Calculated properties

r2SCAN+rVV10 run on KFe(CO)3(CN)3 [R-3, no. 148] finished: conventional cell volume (hexagonal axes) = 1437 Å³, number of formula units Z = 6, volume per atom = 17.11 Å³
PET-OMat-S (machine-learned potential) run on PdAs2 [Pa-3, no. 205] finished: volume of the conventional unit cell (12 atoms) = 224.2 Å³
r2SCAN meta-GGA run on Ga3AlP4 [I-42m, no. 121] finished: unit-cell volume = 325.4 Å³, number of atoms in the cell = 16
EAM (force field) run on PtPd5Ag4 [P4/mmm, no. 123] finished: conventional cell volume = 155.0 Å³, number of atoms in the cell = 10
PET-OMat-S (machine-learned potential) run on Cr8Ir [I4/mmm, no. 139] finished: volume of the unit cell (18 atoms) = 215.6 Å³
MACE-MPA-0 (machine-learned potential) run on LiBiO3 [R-3c, no. 167] finished: unit-cell volume (hexagonal axes, 30 atoms) = 374.9 Å³, volume per atom = 12.50 Å³
DFT (PBE) run on Mo3Cr3Ge2 [R32, no. 155] finished: volume of the unit cell (hexagonal axes, 24 atoms) = 332.0 Å³, volume per atom = 13.83 Å³
r2SCAN meta-GGA run on KRhO2 [Fd-3m, no. 227] finished: volume of the unit cell = 791.7 Å³, number of formula units Z = 16, volume per atom = 12.37 Å³
DFT (PBEsol) run on Rb2CdF6 [Fm-3m, no. 225] finished: unit-cell volume (Z = 4) = 637.9 Å³
PET-OMAD-S (machine-learned potential) run on Y2BiSbS6 [Pm, no. 6] finished: cell volume V (10 atoms) = 227.8 Å³
DFT-LDA run on MgZn5Se6 [P3m1] finished: unit cell volume = 269.5 Å³, number of formula units Z = 1
r2SCAN+rVV10 run on PdSCl2 [P-1] finished: unit cell volume = 178.0 Å³, number of formula units Z = 2, volume per atom = 22.25 Å³
r2SCAN meta-GGA run on Rb4H2O2BrCl [Pm, no. 6] finished: cell volume (10 atoms) = 253.3 Å³
r2SCAN+rVV10 run on C13H20BrNO4 [P-1, no. 2] finished: conventional cell volume = 687.2 Å³, number of formula units Z = 2, volume per atom = 8.810 Å³
PET-OMAD-S (machine-learned potential) run on Tl2Ga2AlAs5 [R3m, no. 160] finished: cell volume V (hexagonal axes, 30 atoms) = 770.2 Å³
r2SCAN meta-GGA run on fcc CoH finished: volume of the unit cell = 53.60 Å³, number of atoms in the cell = 8, volume per atom = 6.700 Å³
HSE06 hybrid DFT run on CTe8S7O32 [P1, no. 1] finished: volume of the unit cell (48 atoms) = 740.2 Å³, volume per atom = 15.42 Å³
r2SCAN+U run on Cr3MoO6 [R3, no. 146] finished: volume of the unit cell (hexagonal axes, Z = 3) = 308.1 Å³
AM05 run on NbRuMo2 [P4/mmm, no. 123] finished: unit cell volume (Z = 1) = 61.24 Å³
HSE06 hybrid DFT run on Ga2PAs [P3m1] finished: volume of the conventional unit cell = 259.7 Å³, number of formula units Z = 3
r2SCAN meta-GGA run on Hf11N12 [P-1] finished: conventional cell volume (23 atoms) = 274.8 Å³, volume per atom = 11.95 Å³
HISS run on CuAl8 [I4/mmm, no. 139] finished: unit cell volume (18 atoms) = 280.6 Å³
r2SCAN meta-GGA run on TlAt [Fm-3m, no. 225] finished: cell volume V (8 atoms) = 367.3 Å³
TM run on Au3Ag [P-6m2, no. 187] finished: unit cell volume (4 atoms) = 68.06 Å³, volume per atom = 17.01 Å³